Computed values

orthorhombic Zr<sub>3</sub>NiIr<sub>2</sub>Ga<sub>2</sub>Al (Amm2, orthorhombic); r2SCAN meta-GGA; cell volume V: 300.6 Å³; number of atoms in the cell: 18; volume per atom: 16.70 Å³
tetragonal PbSnNb<sub>2</sub>O<sub>6</sub> (P4/mmm, tetragonal); DFT (PBEsol); cell volume V (10 atoms): 130.8 Å³